1. MgWN2 in P63/mmc: r2SCAN unit cell volume (8 atoms) 77.28 Å³
2. Ca3Ga2 in P4_2/mnm, no. 136: r2SCAN cell volume 542.8 Å³, number of atoms in the cell 20